Calculated properties

Compound  Symmetry  Method  Result
CdFrP  P4/nmm, #129  r2SCAN meta-GGA  unit cell volume 190.0 Å³; number of atoms in the cell 6
Au5CuSe3  Pnma, #62  r²SCAN+rVV10  unit cell volume 767.2 Å³; number of atoms in the cell 36
PbSi6C4Ge3  R3m  PET-OMAD-S (machine-learned potential)  unit cell volume (hexagonal axes) 618.6 Å³; number of atoms in the cell 42
Ir  Fd-3m  PET-OMat-S (machine-learned potential)  unit cell volume 375.1 Å³; number of atoms in the cell 24; volume per atom 15.63 Å³
NbTaK2O6  Imm2, #44  HSE06 hybrid DFT  unit cell volume 256.0 Å³; number of formula units Z 2
Sn2Al4FeSc2  I4/mmm, #139  HSE06 hybrid DFT  unit cell volume 337.1 Å³; number of formula units Z 2
Hg3Mg2Te5  Imm2, #44  DFT (PBE)  unit cell volume 730.8 Å³; number of formula units Z 2
In2Au3Ag3  C2, #5  DFT (PBEsol)  unit cell volume 568.9 Å³; number of formula units Z 4
Mg  Im-3m, #229  PBEsol+SOC  unit cell volume 44.83 Å³; number of atoms in the cell 2
CaCo2P2  I4/mmm  DFT-LDA  unit cell volume 133.0 Å³; number of formula units Z 2; volume per atom 13.30 Å³
CoFr2O3  Cm, #8  r²SCAN+U  unit cell volume 570.7 Å³; number of formula units Z 4
ZnKSb  P63/mmc, #194  r2SCAN meta-GGA  unit cell volume (Z = 2) 187.2 Å³; volume per atom 31.20 Å³
NiCu2Hg  P4/mmm  DFT-LDA  unit cell volume 50.60 Å³; number of formula units Z 1; volume per atom 12.65 Å³
SiS2  C2/c, #15  BEEF-vdW  unit cell volume 332.8 Å³; number of formula units Z 4; volume per atom 27.74 Å³
AlCo2FeC  P4/mmm, #123  r2SCAN meta-GGA  unit cell volume (5 atoms) 52.63 Å³
SnZr2Pb3O9  P3m1, #156  r2SCAN meta-GGA  unit cell volume 216.2 Å³; number of formula units Z 1